First-principles data

r²SCAN run on Ca2Ni3Ge5 in Ibam finished: energy above hull = 0.0 meV/atom, cohesive energy = 4.26 eV/atom, states at Fermi level = 0.34 per eV per atom, unenhanced Sommerfeld coefficient = 8.1 mJ/(mol K²), density = 6.17 g/cm³
r²SCAN+rVV10 run on ZrAt2Cl in Cmcm finished: energy above hull = 8 meV/atom, states at Fermi level = 0.22 per eV per atom, unenhanced Sommerfeld coefficient = 2.04 mJ/(mol K²), density = 6.22 g/cm³, formation energy with spin-orbit coupling = -1.162 eV/atom
r²SCAN+rVV10 run on MgBi2 in Cmcm finished: energy above hull = 153 meV/atom, cohesive energy = 2.32 eV/atom, states at Fermi level = 0.52 per eV per atom, unenhanced Sommerfeld coefficient = 3.63 mJ/(mol K²), density = 8.66 g/cm³, formation energy with spin-orbit coupling = -0.021 eV/atom
r²SCAN run on HfCuGeAs in P4/nmm finished: energy above hull = 19 meV/atom, cohesive energy = 4.81 eV/atom, states at Fermi level = 0.13 per eV per atom, unenhanced Sommerfeld coefficient = 1.20 mJ/(mol K²), density = 9.89 g/cm³, formation energy with spin-orbit coupling = -0.554 eV/atom
r²SCAN run on SrIrPtAl2 in P4/nmm finished: energy above hull = 31 meV/atom, cohesive energy = 5.31 eV/atom, states at Fermi level = 0.37 per eV per atom, unenhanced Sommerfeld coefficient = 4.35 mJ/(mol K²), density = 9.08 g/cm³, formation energy with spin-orbit coupling = -0.930 eV/atom
r²SCAN+rVV10 run on Na2Cr2TiTe6 in C2/m finished: energy above hull = 34 meV/atom, cohesive energy = 3.44 eV/atom, states at Fermi level = 0.11 per eV per atom, unenhanced Sommerfeld coefficient = 2.9 mJ/(mol K²), density = 5.25 g/cm³, formation energy with spin-orbit coupling = -0.736 eV/atom
r²SCAN run on Y4HfZn5 in P4/mmm finished: energy above hull = 35 meV/atom, cohesive energy = 3.35 eV/atom, states at Fermi level = 0.83 per eV per atom, unenhanced Sommerfeld coefficient = 19.6 mJ/(mol K²), density = 6.64 g/cm³, formation energy with spin-orbit coupling = -0.334 eV/atom
r²SCAN+rVV10 run on La6P3SeS2 in C2/m finished: energy above hull = 3 meV/atom, cohesive energy = 5.91 eV/atom, states at Fermi level = 0.37 per eV per atom, unenhanced Sommerfeld coefficient = 10.4 mJ/(mol K²), density = 5.49 g/cm³
r²SCAN run on CeGd4P5 in C2/m finished: energy above hull = 0.0 meV/atom, cohesive energy = 5.49 eV/atom, states at Fermi level = 0.48 per eV per atom, unenhanced Sommerfeld coefficient = 11.3 mJ/(mol K²), density = 6.38 g/cm³
r²SCAN run on Sc4CuAu2Ga in R-3m finished: energy above hull = 36 meV/atom, cohesive energy = 4.37 eV/atom, states at Fermi level = 0.59 per eV per atom, unenhanced Sommerfeld coefficient = 11.12 mJ/(mol K²), density = 7.85 g/cm³, formation energy with spin-orbit coupling = -0.681 eV/atom
r²SCAN run on LaY3Cu2 in P4/mmm finished: energy above hull = 37 meV/atom, cohesive energy = 4.14 eV/atom, states at Fermi level = 0.95 per eV per atom, unenhanced Sommerfeld coefficient = 13.44 mJ/(mol K²), density = 5.75 g/cm³
r²SCAN run on BaMg9Zn3 in C2/m finished: energy above hull = 28 meV/atom, cohesive energy = 1.78 eV/atom, states at Fermi level = 0.35 per eV per atom, unenhanced Sommerfeld coefficient = 10.8 mJ/(mol K²), density = 3.16 g/cm³
r²SCAN+U+rVV10 run on CsCuMn2I8 in P-3 finished: energy above hull = 96 meV/atom, states at Fermi level = 0.36 per eV per atom, unenhanced Sommerfeld coefficient = 10.3 mJ/(mol K²), density = 4.95 g/cm³, formation energy with spin-orbit coupling = -0.683 eV/atom
r²SCAN run on Sr2MnIr3Ge4 in P-4m2 finished: energy above hull = 95 meV/atom, cohesive energy = 4.95 eV/atom, states at Fermi level = 0.56 per eV per atom, unenhanced Sommerfeld coefficient = 13.1 mJ/(mol K²), density = 9.54 g/cm³, formation energy with spin-orbit coupling = -0.569 eV/atom
r²SCAN run on Pr2Co14Al3 in R-3m finished: energy above hull = 123 meV/atom, states at Fermi level = 0.98 per eV per atom, unenhanced Sommerfeld coefficient = 43.9 mJ/(mol K²), density = 7.67 g/cm³, net moment without 4f moments = 21.71 μB per formula unit
r²SCAN run on Hf5NbN6 in C2/m finished: energy above hull = 43 meV/atom, cohesive energy = 7.36 eV/atom, states at Fermi level = 0.26 per eV per atom, unenhanced Sommerfeld coefficient = 7.3 mJ/(mol K²), density = 12.89 g/cm³, formation energy with spin-orbit coupling = -1.774 eV/atom
r²SCAN run on Y2RuB10 in Pbam finished: energy above hull = 28 meV/atom, cohesive energy = 6.43 eV/atom, states at Fermi level = 0.09 per eV per atom, unenhanced Sommerfeld coefficient = 2.9 mJ/(mol K²), density = 4.79 g/cm³
r²SCAN+U+rVV10 run on Tl3Fe2Cl8 in P-1 finished: energy above hull = 58 meV/atom, states at Fermi level = 0.70 per eV per atom, unenhanced Sommerfeld coefficient = 21.3 mJ/(mol K²), density = 4.53 g/cm³, formation energy with spin-orbit coupling = -1.072 eV/atom
r²SCAN run on BaCo2GeAs in I4mm finished: energy above hull = 90 meV/atom, cohesive energy = 4.13 eV/atom, states at Fermi level = 0.50 per eV per atom, unenhanced Sommerfeld coefficient = 5.90 mJ/(mol K²), density = 6.71 g/cm³
r²SCAN run on Sc2Zr4Sn3C3 in C2/c finished: energy above hull = 13 meV/atom, cohesive energy = 6.15 eV/atom, states at Fermi level = 0.33 per eV per atom, unenhanced Sommerfeld coefficient = 9.4 mJ/(mol K²), density = 6.47 g/cm³, formation energy with spin-orbit coupling = -0.866 eV/atom
r²SCAN run on Hf3Zn2 in P4/mmm finished: energy above hull = 34 meV/atom, cohesive energy = 4.59 eV/atom, states at Fermi level = 0.50 per eV per atom, unenhanced Sommerfeld coefficient = 5.85 mJ/(mol K²), density = 11.87 g/cm³, formation energy with spin-orbit coupling = -0.186 eV/atom
r²SCAN run on CrMn2AlB4 in Pmmm finished: energy above hull = 0.0 meV/atom, cohesive energy = 5.18 eV/atom, states at Fermi level = 0.32 per eV per atom, unenhanced Sommerfeld coefficient = 6.08 mJ/(mol K²), density = 5.36 g/cm³
r²SCAN run on SrMg4Ga in Cmcm finished: energy above hull = 33 meV/atom, cohesive energy = 2.08 eV/atom, states at Fermi level = 0.50 per eV per atom, unenhanced Sommerfeld coefficient = 7.14 mJ/(mol K²), density = 2.74 g/cm³
r²SCAN run on RhPdSn2 in Pmc21 finished: energy above hull = 0.0 meV/atom, cohesive energy = 4.53 eV/atom, states at Fermi level = 0.31 per eV per atom, unenhanced Sommerfeld coefficient = 2.96 mJ/(mol K²), density = 9.75 g/cm³, formation energy with spin-orbit coupling = -0.505 eV/atom
r²SCAN+rVV10 run on Y5Sb4Se in Immm finished: energy above hull = 4 meV/atom, cohesive energy = 5.11 eV/atom, states at Fermi level = 0.22 per eV per atom, unenhanced Sommerfeld coefficient = 5.2 mJ/(mol K²), density = 5.91 g/cm³, formation energy with spin-orbit coupling = -1.547 eV/atom
r²SCAN run on ZrVCu2Ge4 in P4mm finished: energy above hull = 51 meV/atom, cohesive energy = 4.50 eV/atom, states at Fermi level = 0.22 per eV per atom, unenhanced Sommerfeld coefficient = 4.08 mJ/(mol K²), density = 7.64 g/cm³
r²SCAN run on Ti2Ni3Zn in P4/mmm finished: energy above hull = 70 meV/atom, cohesive energy = 4.48 eV/atom, states at Fermi level = 0.87 per eV per atom, unenhanced Sommerfeld coefficient = 12.24 mJ/(mol K²), density = 7.28 g/cm³
r²SCAN run on CaAgSn2 in I4/mmm finished: energy above hull = 77 meV/atom, cohesive energy = 3.22 eV/atom, states at Fermi level = 0.25 per eV per atom, unenhanced Sommerfeld coefficient = 2.40 mJ/(mol K²), density = 6.62 g/cm³, formation energy with spin-orbit coupling = -0.346 eV/atom
r²SCAN run on Ca8Ga2Sn in C2/m finished: energy above hull = 30 meV/atom, cohesive energy = 2.74 eV/atom, states at Fermi level = 0.40 per eV per atom, unenhanced Sommerfeld coefficient = 10.3 mJ/(mol K²), density = 2.77 g/cm³, formation energy with spin-orbit coupling = -0.413 eV/atom
r²SCAN run on AuSe2 in P21/m finished: energy above hull = 30 meV/atom, cohesive energy = 2.88 eV/atom, states at Fermi level = 0.04 per eV per atom, unenhanced Sommerfeld coefficient = 0.30 mJ/(mol K²), density = 8.18 g/cm³, formation energy with spin-orbit coupling = -0.057 eV/atom
r²SCAN run on Sr2MgAg3Ga4 in P-4m2 finished: energy above hull = 99 meV/atom, cohesive energy = 2.84 eV/atom, states at Fermi level = 0.51 per eV per atom, unenhanced Sommerfeld coefficient = 11.9 mJ/(mol K²), density = 5.98 g/cm³
r²SCAN run on Pd5AgGa in P4/mmm finished: energy above hull = 80 meV/atom, cohesive energy = 3.98 eV/atom, states at Fermi level = 0.55 per eV per atom, unenhanced Sommerfeld coefficient = 9.10 mJ/(mol K²), density = 10.6 g/cm³